First-principles data

| formula | symmetry | method | result |
|---|---|---|---|
| strontium niobium nitride Sr₂NbN₃ | Cmc2₁ | GGA-PBE | conventional cell volume 456.5 Å³; number of formula units Z 4 |
| SnGeCl₂F₂ | P2₁ | r2SCAN+rVV10 | cell volume 258.5 Å³; number of formula units Z 2 |
| rubidium sodium indium fluoride Rb₂NaInF₆ | I4/m | LDA | cell volume V 300.3 Å³; number of atoms in the cell 20 |
| TaHgOF₄ | C2 | r2SCAN+rVV10 | unit-cell volume (Z = 4) 401.5 Å³ |